PET-OMAD-S (machine-learned potential) predicts that NaLiSe [F-43m] has a bulk modulus of 30 GPa.
PET-OMAD gives cubic Ca2AuSb [Fm-3m] a thermal pressure coefficient at 300 K from a machine-learning potential of 3.45 MPa/K.
GGA-PBE predicts that a neutral B vacancy (site 1 of 2) in β-MoB2 [R-3m] (24-atom cell, Mo-rich) has a formation energy of 2.03 eV.
r²SCAN gives CuInSi2As4 [I-4] a theoretical band gap of 0.87 eV.
G0W0 with spin-orbit coupling predicts that rhombohedral TlGaO2 [R32] has a theoretical band gap of 3.89 eV.
r2SCAN+D4 gives monoclinic YBi2O3Cl3 [P21/m] a lowest optical phonon frequency at Γ of 59 cm-1, a highest phonon frequency at Γ with the non-analytical term correction of 565 cm-1 and a lowest principal value of static εr of 9.83.
EAM (force field) predicts that hexagonal close-packed Mg (+3% equibiaxial strain in (10-10)) has an elastic strain energy of 8.743 meV per atom and an average in-plane stress (σxx + σyy)/2 (tensile > 0) of 1.991 GPa.
GGA-PBE gives rhombohedral InTaSe2 [R-3m] a D_calc of 7.56 g/cm³, an energy above the lowest-energy combination of other phases of 78 meV per atom, an E_coh per atom of 4.50 eV/atom and a D(EF) of 0.45 per eV per atom.
r2SCAN+rVV10 predicts that trigonal Na2B3N3S [P321] has a volume of 14.1 A^3/atom.
GGA-PBEsol predicts that CuGaO2 [P63/mmc] (on the lattice of CuAlO2) has an ε(0) of 10.2.
GGA-PBE predicts that orthorhombic Ta7GeTe2 [Pmma] has a D_calc of 12.85 g/cm³, an energy above the lowest-energy combination of other phases of 164 meV per atom, an E_coh per atom of 6.63 eV/atom and a D(EF) of 0.68 per eV per atom.
r²SCAN gives trigonal LaSnSbO6 [P312] a magnetic moment of 0.00 Bohr magnetons per atom.
r2SCAN+rVV10 gives orthorhombic ZrCl3 [Immm] a D_calc of 3.38 g/cm³, an energy above the lowest-energy combination of other phases of 64 meV per atom, an E_coh per atom of 4.53 eV/atom and a D(EF) of 0.46 per eV per atom. When ZrCl3 (phase not stated) is measured, the density is 3 g/cm³ (291 K).
GGA-PBE gives W2RuCu [I4/mmm] (on the lattice of Ta2RuCu) a density of states within about 0.2 eV of the Fermi energy of 1.036 states/eV per atom and an average band velocity magnitude at EF of 3.215 10⁵ m/s.
GGA-PBEsol gives Zr2MoC [P63/mmc] a D_calc of 7.581 g/cm³, a mean nearest-neighbour distance of 2.441 Å, a lattice parameter a of 3.184 Å, a lattice constant c of 14.49 Å and an average of the 6 shortest interatomic distances from the Mo site of 2.923 Å.
a calculation of effective masses (r2SCAN on HSE06's structure, without spin-orbit coupling) predicts that Li2CaGeO4 [I-42m] has a lowest hole effective mass in any crystal direction of 2.93 m_0, a largest principal effective mass of holes of 3.26 m_0, a splitting between the top two valence bands at the VBM of 0.27 eV, a minimum energy separation to the next conduction band for states near the CBM of 1.95 eV and a smallest energy separation to the next band among states near the valence band maximum of 0.19 eV.